Calculations on YC6 (Pm-3m) with DFT (LDA) yield a conventional cell volume of 60.20 Å³ and a number of atoms in the cell of 7. Calculations on anatase-type ZrO2 with r2SCAN+D3(BJ) yield a conventional cell volume (12 atoms) of 171.3 Å³ and a volume per atom of 14.27 Å³. With TM, we obtain for orthorhombic NbCo2B4 (Immm) a conventional cell volume (Z = 2) of 116.3 Å³. With hybrid DFT (HSE06), we obtain for monoclinic Lu2ZrO5 (C2/c) a conventional cell volume of 439.3 Å³ and a number of formula units Z of 4. With DFT-PBE, we obtain for trigonal Pb2MgS2Se (P-3m1) a conventional cell volume of 148.6 Å³ and a number of atoms in the cell of 6. Calculations on tetragonal CClAs (I4mm) with r2SCAN+D3(BJ) yield a conventional cell volume of 201.8 Å³ and a number of atoms in the cell of 6. Calculations on Hg2Ge2O5 (C2/m) with hybrid DFT (HSE06) yield a conventional cell volume of 285.5 Å³ and a number of formula units Z of 2. With revTPSS, we obtain for orthorhombic Mg3CdO4 (Cmmm) a conventional cell volume of 168.3 Å³ and a number of formula units Z of 2.